First-principles data

1. SrPbBi2TiNb2O12 in I4mm: r²SCAN in-plane (ab) hole effective mass 0.68 m0
2. Cs₂PtC₂ in P3̄m1, no. 164: r²SCAN in-plane (ab) hole effective mass 19 m0, mh* along c 0.16 m0